Computed values

| formula | method | interfacial work of separation [J/m²] | shortest interatomic distance across the interface [Å] | interfacial dipole [eV] |
|---|---|---|---|---|
| P2_13 RuSi(110) on top of Fm-3m CaF2(110) | r2SCAN+rVV10 | 0.49 | 1.72 | 2.75 |